| crystal | space group | system | method | result |
|---|---|---|---|---|
| CdV2(P2O7)2 | P-1, no. 2 | at 600 K | r²SCAN+U | ω at 50% κph accumulation (100 nm grains) 130 cm-1; ω at 90% κph accumulation (100 nm grains) 607 cm-1 |
| Sc5Nb2O12 | C2/m, no. 12 | -1.5% biaxial strain in the (100) plane | r²SCAN | wavenumber of the lowest-lying optical phonon at the Brillouin zone centre (negative if imaginary) 94.06 cm-1 |